Computed values

MACE-MPA-0 (machine-learned potential) gives LaTiAl2O6 (space group P-3m1) a cell volume V of 116.7 Å³ and a number of formula units Z of 1. HSE predicts that YbRu2Si2 (space group I4/mmm) has a unit cell volume (Z = 2) of 167.2 Å³. GGA-PBEsol predicts that BaSiS3 (space group C2/m) has a volume of the conventional unit cell of 484.6 Å³, a number of formula units Z of 4 and a volume per atom of 24.23 Å³. r²SCAN predicts that Ir3Rh3Pt (space group R-3) has a unit-cell volume (hexagonal axes, 42 atoms) of 593.7 Å³. SevenNet-0 (machine-learned potential) gives In3ScN4 (space group Pm) a cell volume of 125.4 Å³ and a number of atoms in the cell of 8. HSE predicts that KNa2Au3P2 (space group R-3m) has a conventional cell volume (hexagonal axes, Z = 3) of 571.8 Å³ and a volume per atom of 23.82 Å³. HSE06+D3 predicts that Na4SrBi2 (space group R-3m) has a volume of the unit cell (hexagonal axes) of 603.1 Å³ and a number of atoms in the cell of 21. GFN1-xTB (tight binding) gives Ga2PAs (space group Pmn21) a cell volume of 185.6 Å³, a number of atoms in the cell of 8 and a volume per atom of 23.20 Å³. r²SCAN gives ScPtGa (space group Pnma) a volume of the conventional unit cell of 207.0 Å³, a number of formula units Z of 4 and a volume per atom of 17.25 Å³. r²SCAN+rVV10 predicts that MgZrN2 (space group I41/amd) has a volume of the conventional unit cell of 181.9 Å³ and a number of atoms in the cell of 16. r²SCAN predicts that Cu6Zn3As4S12 (space group R3) has a volume of the unit cell (hexagonal axes) of 1428 Å³ and a number of atoms in the cell of 75. r²SCAN predicts that SrAgNbO4 (space group Cccm) has a volume of the conventional unit cell (56 atoms) of 853.4 Å³ and a volume per atom of 15.24 Å³. r²SCAN predicts that Ag3GaI4 (space group Cmcm) has a cell volume V (Z = 4) of 1099 Å³. rVV10 predicts that WMo3Te8 (space group P-6m2) has a unit cell volume of 319.2 Å³ and a number of atoms in the cell of 12. GGA-PBEsol gives SrCaZr2O6 (space group Pmn21) a unit cell volume of 264.9 Å³ and a number of formula units Z of 2. GGA-PBEsol gives Zr5Pb3Te (space group P63/mcm) a unit-cell volume of 406.1 Å³ and a number of atoms in the cell of 18. LAK gives Ba2SnTiO6 (space group Pmm2) a unit-cell volume (Z = 1) of 139.2 Å³. r²SCAN+rVV10 gives YPt7Al2 (space group I4/mmm) a cell volume (20 atoms) of 328.6 Å³. MACE-MPA-0 (machine-learned potential) predicts that Hf2SnSiO8 (space group P-1) has a cell volume (12 atoms) of 125.5 Å³. GGA-PBEsol predicts that Be2Hg5Te7 (space group R3m) has a unit-cell volume (hexagonal axes, Z = 3) of 1298 Å³. GGA-PBEsol gives CdPbSnSe2Te (space group Imm2) (remark: doubtful: it relaxed to a cell whose proportions differ from the given one's by over 8%) a cell volume V (12 atoms) of 328.0 Å³ and a volume per atom of 27.33 Å³. PBE+D3(BJ) gives HfMoS4 (space group Pm) a volume of the conventional unit cell of 112.7 Å³ and a number of atoms in the cell of 6. r²SCAN predicts that Sr4PdZn3 (space group Pmm2) has a volume of the conventional unit cell of 242.5 Å³ and a number of formula units Z of 1. GGA-PBEsol gives Sc2Fe2Ge3 (space group Cmcm) a volume of the unit cell (Z = 4) of 438.0 Å³ and a volume per atom of 15.64 Å³. SevenNet-l3i5 (machine-learned potential) predicts that cubic barium stannate has a cell volume (5 atoms) of 73.43 Å³. HSE predicts that PdB (space group P4/nmm) has a unit cell volume (Z = 2) of 44.13 Å³ and a volume per atom of 11.03 Å³. MACE-MPA-0 (machine-learned potential) predicts that Nb4AuSiC2 (space group P-6m2) has a unit cell volume of 116.6 Å³ and a number of formula units Z of 1. PET-MAD-S 1.6 (machine-learned potential) predicts that Sr2PdO3 (space group Immm) has a unit cell volume of 181.0 Å³ and a number of formula units Z of 2. r²SCAN+U predicts that magnesium dimolybdate (MgMo2O7) (space group C2/c) has a unit cell volume of 828.4 Å³ and a number of formula units Z of 4. r²SCAN predicts that Bi12TiO20 (space group I23) has a unit cell volume (Z = 2) of 1066 Å³. r²SCAN+SOC gives Pb4SiGe5 (space group Cm) a unit cell volume of 581.4 Å³, a number of formula units Z of 2 and a volume per atom of 29.07 Å³. r²SCAN gives Zn2SiGeP3Sb (space group P1) a cell volume of 170.3 Å³, a number of formula units Z of 1 and a volume per atom of 21.29 Å³.